First-principles data

DFT-r2SCAN gives RbCsO (R3m, rhombohedral) a density of 4.11 g/cm³, an energy above competing phases of 19 meV/atom and a cohesive energy of 2.49 eV/atom.

rev-vdW-DF2 gives CdTlBrF2 (P4mm, tetragonal) a density of 5.96 g/cm³ and an energy above competing phases of 44 meV/atom.

r2SCAN+U predicts that Fe2MnCoO6 (R3, rhombohedral) has a density of 5.40 g/cm³ and an energy above competing phases of 27 meV/atom.

DFT-r2SCAN gives ScCa2CAs (P4/mmm, tetragonal) a density of 3.34 g/cm³, a cohesive energy of 4.40 eV/atom and a states at Fermi level of 0.083 per eV per atom.

DFT-r2SCAN predicts that Al3AuZr2 (P6_3/mmc, hexagonal) has a density of 7.24 g/cm³, an energy above competing phases of -41 meV/atom, a cohesive energy of 4.95 eV/atom and a states at Fermi level of 0.51 per eV per atom.

r2SCAN+D4 gives uzonite (As4S5) a density of 3.32 g/cm³ and an energy above competing phases of 7 meV/atom. As measured, As4S5 (P21/m) has a density of 3.385 g/cm³ (uzonite).

DFT-r2SCAN predicts that W5In3LiO20 (Pc, monoclinic) has a density of 7.53 g/cm³, an energy above competing phases of 5 meV/atom and a cohesive energy of 5.85 eV/atom.

r2SCAN+rVV10 gives Ga2O3 (I4/mmm) a density of 6.15 g/cm³, an energy above competing phases of 361 meV/atom and a cohesive energy of 4.71 eV/atom. In experiments on Ga2O3 (C2/m), the cohesive energy is 4.94 eV per atom (heats of formation). In experiments on Ga2O3 (α (corundum), R-3c), the density is 6.4762 g/cm³ (297 K, X-ray density).

r2SCAN+rVV10 predicts that Cs2PbI6 (Fm-3m) has a density of 5.14 g/cm³, an energy above competing phases of 98 meV/atom, a cohesive energy of 2.48 eV/atom and a states at Fermi level of 0.30 per eV per atom.

DFT-r2SCAN predicts that W4K3O13 (I4/mmm, tetragonal) has a density of 6.87 g/cm³, an energy above competing phases of 59 meV/atom, a cohesive energy of 5.89 eV/atom and a states at Fermi level of 0.06 per eV per atom.

DFT-r2SCAN predicts that YHgPb (P-62m) has a density of 10.25 g/cm³, a cohesive energy of 2.86 eV/atom and a states at Fermi level of 0.568 per eV per atom.

DFT-r2SCAN predicts that CdHf (Pm-3m, cubic) has a density of 11.62 g/cm³, an energy above competing phases of 137 meV/atom, a cohesive energy of 3.67 eV/atom and a states at Fermi level of 0.25 per eV per atom.

DFT-r2SCAN gives ScNaS2 (R-3m, rhombohedral) a density of 2.73 g/cm³, an energy above competing phases of -168 meV/atom and a cohesive energy of 4.77 eV/atom.

DFT-r2SCAN predicts that Rb3BrF2 (Immm, orthorhombic) has a density of 3.51 g/cm³, an energy above competing phases of 21 meV/atom and a cohesive energy of 3.44 eV/atom.

DFT-r2SCAN predicts that Gd2GeWO8 (I-4) has a density of 7.83 g/cm³ and a cohesive energy of 6.47 eV/atom.

DFT-r2SCAN predicts that delafossite NbCuN2 has a density of 6.18 g/cm³, an energy above competing phases of 137 meV/atom and a cohesive energy of 5.56 eV/atom.